Crystal & Space group & System & Method & Remark & Result & experiment \\
\hline
B-for-Si substitution at the rough interface of SiO$_{2}$ with (001)-oriented Si & - & at a coverage of 1.69 × 10¹⁴ atoms cm⁻² & r2SCAN meta-GGA & a nearly equal site gives another shift; includes band bending; an idealized interface; this method failed its lab check & dopant-induced potential step at the SiO$_{2}$/Si interface (positive when SiO$_{2}$ bands rise relative to Si) 0.80 eV & - \\
SmCuSb2 & P4/nmm & - & r2SCAN meta-GGA & - & K$_{0}$ 75 GPa & - \\
tetragonal Ba1 Te2 & I4/mcm & - & HSE06 hybrid DFT & - & calculated energy gap 1.1 eV & - \\
anorpiment (As$_{2}$S$_{3}$) & - & at 1 GPa & PBEsol+D3(BJ) & doubtful: it relaxed to a cell whose proportions differ from the given one's by over 8% & calculated energy gap 1.1 eV & As2S3 (amorphous) at ambient pressure: optical gap 2.34 eV (optical absorption) \\